HfTi2Os3 (space group P4/mmm) | r²SCAN | unit-cell volume (Z = 1) 92.76 Å³
ScTi15N16S8 (space group P3m1) | r²SCAN | unit cell volume 486.8 Å³ | number of formula units Z 1
Ag3SbBr8 (space group R-3m) | r2SCAN+rVV10 | volume of the unit cell (hexagonal axes) 1008 Å³ | number of formula units Z 3
WReS4 (space group P-6m2) | rev-vdW-DF2 | unit cell volume (6 atoms) 106.6 Å³
gallium nitride (space group P42/mnm) | r²SCAN | unit cell volume 95.67 Å³ | number of formula units Z 4
MnAu2 (space group I4/mmm) | vdW-DF-cx | unit cell volume (6 atoms) 96.90 Å³ | volume per atom 16.15 Å³
alpha-PbO2-type tin dioxide | PET-MAD-S 1.6 (machine-learned potential) | volume of the conventional unit cell (12 atoms) 142.5 Å³ | volume per atom 11.87 Å³
RbLi6OsO6 (space group R-3m) | r²SCAN | volume of the conventional unit cell (hexagonal axes, 42 atoms) 418.3 Å³
CdHgZnS3 (space group P3m1) | SevenNet-0 (machine-learned potential) | unit cell volume (Z = 1) 146.5 Å³
CaYTe2 (space group P4/mmm) | r²SCAN | unit cell volume (4 atoms) 121.7 Å³ | volume per atom 30.42 Å³
SnNbS2 (space group P63/mmc) | rev-vdW-DF2 | volume of the conventional unit cell 167.8 Å³ | number of atoms in the cell 8
Cr2Si (space group P-3m1) | GGA-PBE (remark: doubtful) | volume of the conventional unit cell 71.52 Å³ | number of atoms in the cell 6
Pd12Au3In (space group P4/mmm) | r²SCAN | unit cell volume 250.2 Å³ | number of formula units Z 1
HfSnS3Se (space group P3m1) | PBE+D3(BJ) | unit cell volume 135.9 Å³ | number of atoms in the cell 6 | volume per atom 22.65 Å³
Ca2MgPdCu (space group Imm2) | GGA-PBEsol | volume of the conventional unit cell (Z = 2) 220.7 Å³ | volume per atom 22.07 Å³
LuScN2 (space group C2/m) | r²SCAN | volume of the unit cell (Z = 6) 296.5 Å³
Re2Tc5Os2Ge (space group Amm2) | r²SCAN | unit cell volume 284.4 Å³ | number of formula units Z 2 | volume per atom 14.22 Å³
MgSb2Te4 (space group P-3m1) | r2SCAN+rVV10 | unit cell volume (Z = 2) 481.6 Å³
CaPbO2 (space group Pmmn) | r2SCAN+rVV10 | unit cell volume 148.3 Å³ | number of atoms in the cell 8 | volume per atom 18.54 Å³
Ba24AgIn16P31 (space group P1) | r²SCAN | unit-cell volume (Z = 1) 2200 Å³ | volume per atom 30.55 Å³
Ca2ZnNiRu (space group Cm) | PET-OMat-S (machine-learned potential) | unit-cell volume (Z = 2) 200.6 Å³
NaGaW2O8 (space group C2/c) | r2SCAN+U | unit-cell volume (48 atoms) 541.4 Å³
BaHfAs2 (space group R-3m) | r2SCAN+rVV10 | volume of the unit cell (hexagonal axes, 12 atoms) 315.1 Å³
Zr2TiSe6 (space group P-31m) | r2SCAN+D3(BJ) | unit-cell volume 219.1 Å³ | number of atoms in the cell 9 | volume per atom 24.35 Å³